Task: estimate the r2SCAN result for Sr2LuSbO6 in R-3.
Answer: volume of the unit cell (hexagonal axes) 412.8 Å³ and number of atoms in the cell 30

Task: estimate the PBEsol result for MgAu2SnSe4 in I-4.
Answer: unit cell volume 425.7 Å³, number of atoms in the cell 16 and volume per atom 26.61 Å³